DFT results

3R-LiTiS2 [R-3m], (0001) surface; r²SCAN; surface energy γ 0.5 J m⁻²
InFe2Sc [Fm-3m, no. 225]; r²SCAN (remark: doubtful); lowest ω_opt(Γ) (< 0 if imaginary) -320.3 1/cm
Rb3KTe2O6 [P-3m1, no. 164]; r²SCAN; m* of holes parallel to the (001) plane 12 m_e; hole eff. mass (c direction) 7.4 m_e
HfN(100) (Fm-3m)/WB(001) (I41/amd) junction; r²SCAN+rVV10; work of interfacial separation 3.95 J m⁻²; minimum distance across the interface d_min 2.59 Å; contact potential difference Φ(HfN) − Φ(WB) -2.45 eV